{"compound": "orthorhombic SrIn2Se4", "space_group": "Fddd", "system": "substitutional lanthanum on the strontium site (LaSr), 8a site, fractional coordinates 0.12, 0.12, 0.12, growth limit where the defect forms most readily", "method": "r2SCAN+rVV10 with HSE06 band edges", "remark": "further charges may be stable", "formation energy with Fermi level in mid gap [eV]": -0.14}
{"compound": "cubic ordered Cd0.25Zn0.75Se", "space_group": "P-43m", "system": "substitutional chromium on the zinc site (CrZn), in the growth regime where the defect forms most readily", "method": "r2SCAN with HSE06 band edges", "formation energy with Fermi level in mid gap [eV]": 0.74}
{"compound": "hexagonal CuSCN", "space_group": "P6_3mc", "system": "substitutional chlorine on the sulfur site (ClS), Δμ from equilibrium with the host's decomposition products", "method": "r2SCAN with HSE06 band edges", "formation energy with Fermi level in mid gap [eV]": 0.55}
{"compound": "BeZnGe2As4", "space_group": "I-42m", "system": "Zn vacancy, in the growth that favours it most", "method": "r2SCAN with HSE06 band edges", "formation energy with Fermi level in mid gap [eV]": 1.98}
{"compound": "monoclinic NaPbB5O9", "space_group": "P2_1/c", "system": "vacancy on the lead sublattice (VPb), in the growth regime where the defect forms most readily", "method": "r2SCAN with HSE06 band edges", "formation energy with Fermi level in mid gap [eV]": 1.25}
{"compound": "wadeite (K2ZrSi3O9)", "system": "vacancy on the oxygen sublattice (VO), Wyckoff position 6h (0.48, 0.39, 0.25), at the chemical potential limit most favourable to the defect", "method": "r2SCAN with HSE06 band edges", "formation energy with Fermi level in mid gap [eV]": 1.16}
{"compound": "Sr6Y2Al4O15", "space_group": "C2", "system": "Si on Al's site, site 4c at 0.01 0.5 0.23, in the growth that favours it most", "method": "r2SCAN with HSE06 band edges", "remark": "further charges may be stable", "formation energy with Fermi level in mid gap [eV]": -0.88}
{"compound": "monoclinic Lu6Ge4O17", "space_group": "P2/c", "system": "germanium-on-lutetium antisite (GeLu), 4g site at (0.33, 0.41, 0.69), under growth conditions most favorable to the defect", "method": "r2SCAN with HSE06 band edges", "remark": "further charges may be stable", "formation energy with Fermi level in mid gap [eV]": 1.36}
{"compound": "ZnAl2S4", "space_group": "Fd-3m", "system": "Mg on Al's site, in the growth that favours it most", "method": "r2SCAN with HSE06 band edges", "remark": "further charges may be stable", "formation energy with Fermi level in mid gap [eV]": 0.24}
{"compound": "tetragonal La2Cu2O2TeS", "space_group": "P4mm", "system": "substitutional fluorine on the tellurium site (FTe), in the growth regime where the defect forms most readily", "method": "r2SCAN with HSE06 band edges", "formation energy with Fermi level in mid gap [eV]": 1.57}
{"compound": "monoclinic ZrO2", "space_group": "P2_1/c", "system": "substitutional nitrogen on the oxygen site (NO), 4e site at (0.43, 0.17, 0.66), most favorable growth conditions for the defect", "method": "r2SCAN with HSE06 band edges", "remark": "further charges may be stable", "formation energy with Fermi level in mid gap [eV]": 1.68}
{"compound": "YSbSe3", "space_group": "P21/m", "system": "F on Se's site, site 2e at 0.1 0.25 0.66, in the growth that favours it most", "method": "r2SCAN+rVV10 with HSE06 band edges", "formation energy with Fermi level in mid gap [eV]": 1.14}